maldonite (BiAu2) by r2SCAN + SOC (remark: The undoped crystal's own electrons and holes change the coefficient by 10 μV/K or more up to 10²¹ per cm³ at 300 K, up to 10²¹ at 600 K and up to 10²¹ at 900 K, and the second set's often at heavier doping and lower temperature too. Those values, of which some even have their sign reversed, hang on the overlap, and on giving electrons and holes the same relaxation time. r2SCAN can close a real gap) -> Seebeck coefficient at zero doping and T = 300 K 0 uV/K, Seebeck coefficient at zero doping and T = 600 K -1 uV/K, Seebeck coefficient at zero doping and T = 900 K -4 uV/K
Cu2Ga2TeS3 (C2) by r2SCAN + SOC (remark: The undoped crystal's own electrons and holes change the coefficient by 10 μV/K or more up to 10¹⁸ per cm³ at 900 K, and the second set's often at heavier doping and lower temperature too. Those values hang on the gap, and on giving electrons and holes the same relaxation time. r2SCAN usually makes a gap too narrow. HSE06 gives these bands a gap of 1.74 eV) -> intrinsic Seebeck coefficient along the direction of highest electrical conductivity at 600 K -442 uV/K, intrinsic Seebeck coefficient along the direction of highest electrical conductivity at 900 K -342 uV/K, zero-doping Seebeck coefficient at 600 K in the second most conductive principal direction -556 uV/K, zero-doping Seebeck coefficient at 900 K in the second most conductive principal direction -379 uV/K, thermoelectric power of the undoped crystal along its least conducting principal axis at 600 K -636 uV/K, thermoelectric power of the undoped crystal along its least conducting principal axis at 900 K -402 uV/K
AuBiOS (#12) by HSE06 + SOC -> Seebeck coefficient at zero doping and T = 300 K 76 uV/K, Seebeck coefficient at zero doping and T = 600 K 57 uV/K, Seebeck coefficient at zero doping and T = 900 K 45 uV/K
SnSrSeS (#25) by r2SCAN + SOC (remark: The undoped crystal's own electrons and holes change the coefficient by 10 μV/K or more up to 10¹⁸ per cm³ at 600 K and up to 10¹⁹ at 900 K, and the second set's often at heavier doping and lower temperature too. Those values hang on the gap, and on giving electrons and holes the same relaxation time. r2SCAN usually makes a gap too narrow. HSE06 gives these bands a gap of 0.47 eV) -> undoped a-axis Seebeck coefficient at 300 K -63 uV/K, undoped a-axis Seebeck coefficient at 600 K -75 uV/K, undoped a-axis Seebeck coefficient at 900 K -91 uV/K, Seebeck coefficient along b at zero doping and T = 300 K 497 uV/K, Seebeck coefficient along b at zero doping and T = 600 K 364 uV/K, Seebeck coefficient along b at zero doping and T = 900 K 325 uV/K
ordered W0.5Mo0.5Se2 (#187) by HSE06 + SOC -> undoped a-axis Seebeck coefficient at 900 K 54 uV/K, intrinsic Seebeck coefficient along the c axis at 600 K -810 uV/K, intrinsic Seebeck coefficient along the c axis at 900 K -635 uV/K
InScSe2 (#166) by r2SCAN + SOC (remark: The undoped crystal's own electrons and holes change the coefficient by 10 μV/K or more up to 10¹⁹ per cm³ at 600 K and up to 10¹⁹ at 900 K, and the second set's often at heavier doping and lower temperature too. Those values hang on the gap, and on giving electrons and holes the same relaxation time. r2SCAN usually makes a gap too narrow. HSE06 gives these bands a gap of 0.44 eV) -> Seebeck coefficient at zero doping and T = 300 K 228 uV/K, Seebeck coefficient at zero doping and T = 600 K 121 uV/K, Seebeck coefficient at zero doping and T = 900 K 85 uV/K
Bi2OS2 (#36) by r2SCAN + SOC (remark: The undoped crystal's own electrons and holes change the coefficient by 10 μV/K or more up to 10¹⁸ per cm³ at 900 K, and the second set's often at heavier doping and lower temperature too. Those values hang on the gap, and on giving electrons and holes the same relaxation time. r2SCAN usually makes a gap too narrow. HSE06 gives these bands a gap of 1.29 eV) -> Seebeck coefficient at zero doping and T = 600 K -202 uV/K, Seebeck coefficient at zero doping and T = 900 K -139 uV/K
In4Ba5Te4S7 (#44) by r2SCAN + SOC -> Seebeck coefficient at zero doping and T = 900 K -556 uV/K
DyTlTe2 (#166) by r2SCAN + SOC (remark: The undoped crystal's own electrons and holes change the coefficient by 10 μV/K or more up to 10¹⁸ per cm³ at 900 K, and the second set's often at heavier doping and lower temperature too. Those values hang on the gap, and on giving electrons and holes the same relaxation time. r2SCAN usually makes a gap too narrow. In the DFT code and without spin-orbit coupling, HSE06 gives these bands a gap of 0.95 eV) -> undoped a-axis Seebeck coefficient at 600 K 26 uV/K, undoped a-axis Seebeck coefficient at 900 K -8 uV/K, intrinsic Seebeck coefficient along the c axis at 600 K 555 uV/K, intrinsic Seebeck coefficient along the c axis at 900 K 392 uV/K
Ag6Te2Se (#12) by HSE06 + SOC -> Seebeck coefficient at zero doping and T = 300 K -41 uV/K, Seebeck coefficient at zero doping and T = 600 K -66 uV/K, Seebeck coefficient at zero doping and T = 900 K -48 uV/K
Nb2O3 (C2/c) by r2SCAN + SOC (remark: The undoped crystal's own electrons and holes change the coefficient by 10 μV/K or more up to 10²¹ per cm³ at 300 K, up to 10²¹ at 600 K and up to 10²¹ at 900 K, and the second set's often at heavier doping and lower temperature too. Those values, of which some even have their sign reversed, hang on the overlap, and on giving electrons and holes the same relaxation time. r2SCAN can close a real gap. HSE06 gives these bands no gap) -> intrinsic Seebeck coefficient along the direction of highest electrical conductivity at 300 K -12 uV/K, intrinsic Seebeck coefficient along the direction of highest electrical conductivity at 600 K -24 uV/K, intrinsic Seebeck coefficient along the direction of highest electrical conductivity at 900 K -32 uV/K, zero-doping Seebeck coefficient at 300 K in the second most conductive principal direction 45 uV/K, zero-doping Seebeck coefficient at 600 K in the second most conductive principal direction 75 uV/K, zero-doping Seebeck coefficient at 900 K in the second most conductive principal direction 93 uV/K
Ir3TmB2 (#191) by r2SCAN + SOC (remark: The undoped crystal's own electrons and holes change the coefficient by 10 μV/K or more up to 10²¹ per cm³ at 300 K, up to 10²¹ at 600 K and up to 10²¹ at 900 K, and the second set's often at heavier doping and lower temperature too. Those values, of which some even have their sign reversed, hang on the overlap, and on giving electrons and holes the same relaxation time. r2SCAN can close a real gap. In the DFT code and without spin-orbit coupling, HSE06 gives these bands no gap) -> Seebeck coefficient at zero doping and T = 300 K -11 uV/K, Seebeck coefficient at zero doping and T = 600 K -21 uV/K, Seebeck coefficient at zero doping and T = 900 K -29 uV/K